DFT results

crystal  symmetry  theory  specific isochoric heat capacity cv at T = 298 K [kJ/(kg K)]
germanium disulfide (GeS₂)  P4₂/nmc  r²SCAN+rVV10  0.479
SrPdTeO6  P312  r²SCAN  0.396
ordered MgTe₀.₅Se₀.₅  R3m  r²SCAN+rVV10  0.363
MgMnTi2O6  R3  r²SCAN+U  0.688
pyrite-type MgSe₂  -  r²SCAN  0.385
wurtz-stannite Cu₂MnSiS₄  -  r²SCAN  0.518
NaTiF₄  Pbcn  r²SCAN+U  0.862
alpha-quartz beryllium fluoride  P3₁21  r²SCAN  1.05
ordered Ba₀.₅Sr₀.₅S  P4/nmm  r²SCAN+rVV10  0.329
ordered CdGe₀.₅Si₀.₅P₂  I-4  r²SCAN  0.387